Task: estimate the PBEsol result for La2Cr2C3 [C2/m, monoclinic].
Answer: total spin moment 0.00 μB/formula unit

Task: estimate the r2SCAN result for TlCoRhF6 [P4_2nm, tetragonal] (remark: another spin order may be lower).
Answer: total spin moment 3.00 μB/formula unit

Task: estimate the r2SCAN+SOC result for ReFe2Al [F-43m, cubic] (remark: another spin order may be lower).
Answer: total spin moment 4.79 μB/formula unit

Q: What does PBE+D3 give for pyrite-type manganese diselenide [Pa-3, cubic] (remark: D3 may have made this false; in its own antiferromagnetic order)?
A: The total spin moment is 0.00 μB/formula unit.

Task: estimate the r2SCAN result for KFeCl3 [C2/m, monoclinic] (remark: other calculations of this phase find no net moment).
Answer: total spin moment 4.0 μB/formula unit

Q: What does r2SCAN+rVV10 give for Au6AlP3 [P-3m1, trigonal]?
A: The total spin moment is 0.00 μB/formula unit.

Q: What does r2SCAN give for gamma2-Mn5Al8?
A: The total spin moment is 3.6 μB/formula unit.

Task: estimate the r2SCAN result for Li3AuBi [P2_1/m, monoclinic].
Answer: total spin moment 0.00 μB/formula unit

Task: estimate the r2SCAN result for LiMgSc5V2N8 [P3m1].
Answer: total spin moment 2.00 μB/formula unit

Task: estimate the AM05+SOC result for WCoPt2 [P4/mmm, tetragonal] (remark: not the ground state).
Answer: total spin moment 0.30 μB/formula unit

Q: What does BLYP give for La2MnZnAs2S2 [P-4m2, tetragonal]?
A: The total spin moment is 0.00 μB/formula unit.

Q: What does r2SCAN+rVV10 give for HgSnAs2 [I-42d, tetragonal]?
A: The total spin moment is 0.00 μB/formula unit.

Q: What does r2SCAN give for Y2V2O7 [Fd-3m, cubic]?
A: The total spin moment is 2.00 μB/formula unit.

Task: estimate the optB88-vdW result for CdI2-type VCl2 [P-3m1] (remark: in its own antiferromagnetic order).
Answer: total spin moment 0.00 μB/formula unit

Q: What does r2SCAN+U+rVV10 give for CsYVCl6 [P312, trigonal]?
A: The total spin moment is 3.00 μB/formula unit.

Q: What does HSEsol give for lithium metagermanate [Cmc2_1, orthorhombic]?
A: The total spin moment is 0.00 μB/formula unit.

Task: estimate the r2SCAN+rVV10 result for Hf20InC16Sb8 [P-3m1, trigonal].
Answer: total spin moment 0.00 μB/formula unit

Task: estimate the r2SCAN+rVV10 result for ThCo [R-3m, rhombohedral].
Answer: total spin moment 0.00 μB/formula unit

Task: estimate the r2SCAN+U result for BaCoPtO4 [R3].
Answer: total spin moment 0.33 μB/formula unit

Q: What does r2SCAN+rVV10 give for Ni2ZrCN4 [Pmm2] (remark: the magnetic order is undecided)?
A: The total spin moment is 0.30 μB/formula unit.

Task: estimate the r2SCAN+rVV10 result for SrMn2P2 [P-3m1, trigonal].
Answer: total spin moment 0.00 μB/formula unit

Task: estimate the r2SCAN+rVV10 result for NiCo3Te8 [R-3m].
Answer: total spin moment 0.00 μB/formula unit

Task: estimate the r2SCAN result for FeNi4Pt4 [I4/mmm].
Answer: total spin moment 7.97 μB/formula unit

Task: estimate the r2SCAN result for Gd4Zr3O12 [P1].
Answer: total spin moment 0.00 μB/formula unit

Q: What does WC give for Ba3SrRh2O9 [P-3m1]?
A: The total spin moment is 4.00 μB/formula unit.

Task: estimate the r2SCAN result for Ba8Ta15TcO47F [P1, triclinic] (remark: the magnetic order is undecided).
Answer: total spin moment 3.00 μB/formula unit

Q: What does r2SCAN give for Ti4Mn6GeSi [P-3m1, trigonal] (remark: the magnetic order is undecided)?
A: The total spin moment is 2.24 μB/formula unit.

Task: estimate the PBE result for lanthanum oxybromide [P4/nmm, tetragonal].
Answer: total spin moment 0.00 μB/formula unit

Q: What does HSE06 give for MgMnCo4Au2N2 [I4/mmm, tetragonal] (remark: another spin order may be lower)?
A: The total spin moment is 10.88 μB/formula unit.

Task: estimate the r2SCAN+U+rVV10 result for Cu2RuO5 [I4mm, tetragonal].
Answer: total spin moment 0.00 μB/formula unit

Task: estimate the r2SCAN+U result for SrLaCoMnO6 [Cm, monoclinic].
Answer: total spin moment 0.00 μB/formula unit

Q: What does PBEsol give for AlMo2Mn [F-43m, cubic] (remark: not the ground state)?
A: The total spin moment is 1.91 μB/formula unit.